Computed values

revPBE+D3 predicts that VCo3 (P63/mmc) has a V spin magnetic moment ms of 0.00 μ_B and a Co spin magnetic moment ms of 0.00 μ_B.
rVV10 gives A15 V3Sn (Pm-3n) a V spin magnetic moment ms of 0.00 μ_B.